Simulation summary

* As3Ga5Se3 in Pmm2, no. 25, antisite Se on the As sublattice, at (x, y, z) = (0, 0.17, 0.76), Wyckoff 2g: HSE06 transition level above valence band (+1/0) 1.46 eV, transition level below conduction band (+1/0) 0.01 eV
* Cl6KPb2 in P42/mnm, no. 136: r2SCAN+rVV10 band centre from the Fermi level (filled shells, Cl 3p) -1.96 eV
* PtSTe in F-43m, no. 216: HSEsol computed smallest direct gap 1.362 eV
* Cu2Sc2Y in Cmcm, no. 63: r2SCAN interband ε2 (3 eV) 8.5, interband ε2 (5 eV) 7.6
* I5PSr4 in C2/m, no. 12: r2SCAN+rVV10 mean electron effective mass 0.58 electron masses
* S in P3221, no. 154, [0001] axis strained by +1.5%, remaining dimensions unchanged: HSE06+BSE binding energy of the lowest direct exciton 0.813 eV, energy of the lowest bright exciton 2.902 eV, refractive index at 589 nm with excitons 2.651 [observed: unstrained S (orthorhombic, Fddd): refractive index = 2.04 (at 589 nm, anisotropic crystal)]
* KNiPu2S4 in Cmcm, no. 63: r2SCAN states at the Fermi level per eV per atom of its element (Ni 3d) 1.14, states at the Fermi level per eV per atom of its element (Pu 6d) 0.098, states at the Fermi level per eV per atom of its element (Pu 5f) 0.52, states at the Fermi level per eV per atom of its element (S 3p) 0.065
* cubic Ag (111) on top of monoclinic Ba2TiO4 (10-1): r2SCAN+rVV10 with HSE06 band edges (remark: this method failed a lab check: a barrier's change between two metals on one substrate) electron barrier 2.46 eV, hole barrier 3.30 eV
* a-Al-Hf-Zr-Ti-O (cation ratio Al:Hf:Zr:Ti = 52:24:16:8): r2SCAN+rVV10 (remark: a learned potential made the glass; this method failed its lab check; its conductivities tend to be low) Allen-Feldman thermal conductivity (600 K) 1.18 W/(m K)
* hexagonal V2AlC (0001) grown on tetragonal LaSF (001): r2SCAN+rVV10 shortest distance across 2.31 Å, interface dipole 0.51 eV
* HfTaGa6 in P4/mmm: r2SCAN (remark: metallic, and in good metals electrons carry most of the heat) bulk over shear modulus 1.36, longitudinal sound speed 5.04 km/s, transverse sound speed 3.07 km/s, mean sound speed 3.39 km/s, Debye temperature 400 K, minimum lattice thermal conductivity 0.97 W/(m K)
* BO3PSr3 in P63/mmc, no. 194, La incorporated on the Sr sublattice, crystallographic site 2b, atomic coordinates (0, 0, 0.25): r2SCAN with HSE06 band edges (remark: further charges may be stable) unpaired electrons (charge +1) 0.00, unpaired electrons (charge 0) 1
* CoRh6Pd in P4/mmm: PBEsol bulk modulus 268 GPa
* S3SeSi2 in Cm, no. 8, neutral vacancy on the S sublattice, Wyckoff position 2a at (0.12, 0, 0.91), S-rich limit: r2SCAN+rVV10 formation energy 2.45 eV
* P2Te2O9 in Cc: r2SCAN hole Frohlich coupling 5.23, hole polaron binding 384 meV, mean longitudinal polar phonon 68 meV
* Nb3Ru in C2/m, no. 12: PET-OMat-S (machine-learned potential) volume 17.0 Å³ per atom